## BaCu2O2 (I41/amd)
PET-OMat-S (machine-learned potential) results
lowest optical phonon at the zone centre (negative if imaginary): 46.78 cm⁻¹

## V3Ge2Sn (Imm2)
DFT-r2SCAN results
remark: doubtful
density of states within about 0.2 eV of the Fermi level: 0.634 states/eV per atom
spin polarisation near the Fermi level: -9.33 %
largest spin moment on one atom: 2.374 μB

## Zr5MoN6 (C2/m)
DFT-r2SCAN results
permittivity at 633 nm (ε1): -16
permittivity at 633 nm (ε2): 17

## TiSnO4 (Cmmm), Sn-site vacancy (VSn), growth conditions giving the lowest defect formation energy
r²SCAN with HSE06 band edges results
remark: By its imaginary polar vibration the perfect crystal would distort at 0 K, and these numbers are for the undistorted form
formation energy with Fermi level at valence band top (charge +2): 5.23 eV
formation energy with Fermi level at valence band top (charge +1): 5.34 eV
formation energy with Fermi level at valence band top (charge 0): 6.48 eV
formation energy with Fermi level at valence band top (charge -1): 7.58 eV
formation energy with Fermi level at valence band top (charge -4): 11.01 eV

## CrB-type tantalum monoboride
DFT-r2SCAN results
field gradient Vzz (Ta): 6.15 ×10²¹ V/m²
field gradient's asymmetry (Ta): 0.14
quadrupole coupling size (Ta): 471 MHz
highest NQR line (Ta): 101 MHz
field gradient Vzz (B): -0.36 ×10²¹ V/m²
field gradient's asymmetry (B): 0.66

## Sr2HoRuO6 (P21/c)
DFT-r2SCAN results
elastic constant (C46): 4.4 GPa

## Rb2Zn(SeO3)2 (R-3m)
DFT-r2SCAN results
energy above hull: 0.0 meV/atom
cohesive energy: 3.71 eV/atom
density: 4.67 g/cm³

## beryllium nitride (Be3N2) (Ia-3d)
DFT-r2SCAN results
energy of formation: -0.46 eV/atom
experiment: Be3N2 (Ia-3): formation enthalpy -560 kJ/mol

## MgCu4Sn (F-43m)
DFT-r2SCAN results
mean Bader basin volume (Mg): 5.8 Å³
mean Bader basin volume (Cu): 14.3 Å³
mean Bader basin volume (Sn): 22.5 Å³

## Ba4Zr3O10 (I4/mmm), La substitutional on Ba (LaBa), atomic position 4e: 0, 0, 0.3
r²SCAN with HSE06 band edges results
remark: further charges may be stable
transition level above valence band (+1/0): 4.68 eV
transition level below conduction band (+1/0): 0.00 eV

## Ti3Fe2Ag (P4/mmm)
DFT-r2SCAN results
remark: metallic, and in good metals electrons carry most of the heat
bulk over shear modulus: 2.17
longitudinal sound speed: 5.38 km/s
transverse sound speed: 2.87 km/s
mean sound speed: 3.21 km/s
Debye temperature: 390 K
minimum lattice thermal conductivity: 1.0 W/(m K)

## Ba6P2NS (P21/c)
r²SCAN+rVV10 results
field gradient Vzz (P): -1.45 ×10²¹ V/m²
field gradient's asymmetry (P): 0.87
field gradient Vzz (N): 0.87 ×10²¹ V/m²
field gradient's asymmetry (N): 0.42
quadrupole coupling size (N): 0.430 MHz
highest NQR line (N): 0.367 MHz